Computed values

Within r2SCAN meta-GGA, tetragonal MnFe2Ru (I4/mmm) is found to have a C11 of 191 GPa, a C12 of 152 GPa, a C13 of 121 GPa, a C33 of 234 GPa, a C44 of 115 GPa and a C66 of 130 GPa.

La2Pd2Ge (C2/c) was studied in r2SCAN meta-GGA, where its C44 equals 31.5 GPa, its C55 equals 30.4 GPa, its C66 equals 30.6 GPa, its C15 equals -7.6 GPa, its C25 equals 12.7 GPa and its C35 equals -3.8 GPa.

Ca2Rh3As2 (C2/m) was studied in r2SCAN meta-GGA, where its C11 equals 123 GPa, its C12 equals 58.2 GPa, its C13 equals 35.4 GPa, its C22 equals 109 GPa, its C23 equals 67.1 GPa and its C33 equals 161 GPa.

Within r2SCAN meta-GGA, Ir4PtGa5 (P4/mmm) is found to have a C11 of 399 GPa, a C12 of 111 GPa, a C13 of 196 GPa, a C33 of 277 GPa, a C44 of 39.8 GPa and a C66 of 65.2 GPa.

Within r2SCAN meta-GGA, triclinic Ca13Nb3Si8O36 (P1) is found to have a C24 of 1.5 GPa, a C25 of 1.7 GPa, a C26 of 2.4 GPa, a C34 of -3.6 GPa, a C35 of -1.4 GPa and a C36 of 1.6 GPa.

Within r2SCAN meta-GGA, orthorhombic Fe2B7 (Pbam) is found to have a C44 of 204 GPa, a C55 of 244 GPa and a C66 of 248 GPa.

Within r2SCAN+rVV10, monoclinic ThSe2I2 (C2/m) is found to have a C46 of -0.7 GPa.

Within r2SCAN meta-GGA, orthorhombic LuNiGe2 (Immm) is found to have a C44 of 66.6 GPa, a C55 of 46.0 GPa and a C66 of 61.7 GPa.

Within r2SCAN meta-GGA, tetragonal Na4ThW4O16 (I41/a) is found to have a C16 of -5.0 GPa.

Within r2SCAN meta-GGA, cubic MoFeGe (F-43m) is found to have a C11 of 368 GPa, a C12 of 145 GPa and a C44 of 103 GPa.

Zr2NbGe (P4/mmm) was studied in r2SCAN meta-GGA, where its C11 equals 178 GPa, its C12 equals 121 GPa, its C13 equals 87.2 GPa, its C33 equals 206 GPa, its C44 equals 61.1 GPa and its C66 equals 47.2 GPa.

monoclinic Cu2InSeS2 (Cc) was studied in r2SCAN meta-GGA, where its C46 equals -9.4 GPa.